Calculated properties

Crystal; Space group; Method; Spin-only magnetisation [T]
Fe1 Te2 Y6; P6̄2m; r2SCAN + spin-orbit coupling; 0.08
Ag2 F7 Zr1; C2/c; r2SCAN + spin-orbit coupling; 0.10
V2 Zn1; P2₁/m; r2SCAN + spin-orbit coupling; 0.35
Al1 Ni4 Pt1; C2/m; r2SCAN + spin-orbit coupling; 0.38
Hf2Mn3Si; P63/mmc; r2SCAN + spin-orbit coupling; 0.19
Ni1 Pt6 Zr1; C2/m; r2SCAN + spin-orbit coupling; 0.10
LiV(PO4)F; P-1; r2SCAN + spin-orbit coupling; 0.27
Bi2 F12 Mn1; P1; r2SCAN + spin-orbit coupling; 0.17
Co11 Ti1 Zr1; Imm2; r2SCAN + spin-orbit coupling; 1.31
Fe2 Pd6 Ti1; Fmmm; r2SCAN + spin-orbit coupling; 0.64
Nb2 Pd9 Y1; P4/mmm; r2SCAN + spin-orbit coupling; 0.07
CoRh3; Imm2; r2SCAN + spin-orbit coupling; 0.82
Ca2 Co1 N2 Ni1; P4₂/mnm; r2SCAN + spin-orbit coupling; 0.13
F3 Li1 V1; R3c; r2SCAN + spin-orbit coupling; 0.64
Fe2 La3 N3 Si2; I4/mmm; r2SCAN + spin-orbit coupling; 0.28
iron diantimonide (FeSb₂); Pnnm; r2SCAN + spin-orbit coupling; 0.07